[PBEsol] tetragonal AlIr2Mo (P4/mmm, no. 123): unit cell volume (4 atoms) = 55.84 Å³, volume per atom = 13.96 Å³
[r²SCAN+rVV10] Mg6In2N (P4/mmm): unit cell volume (Z = 1) = 169.7 Å³
[r2SCAN] orthorhombic SeTe2Zn3 (Imm2, no. 44): volume of the conventional unit cell = 318.2 Å³, number of atoms in the cell = 12
[r2SCAN] orthorhombic MoNiTi3 (Cmcm, no. 63): unit cell volume (Z = 4) = 297.4 Å³